First-principles data

| compound | symmetry | functional | remark | net moment per formula unit [μB] |
|---|---|---|---|---|
| Zr₆MoCl₁₂ | No. 148 | r2SCAN meta-GGA | - | 0.00 |
| TlInTeS | No. 160 | r2SCAN meta-GGA | - | 0.00 |
| PaIr₃B₂ | No. 191 | r2SCAN meta-GGA | - | 0.00 |
| CuFeV₄O₁₂ | No. 2 | DFT-LDA | another spin order may be lower | 5.00 |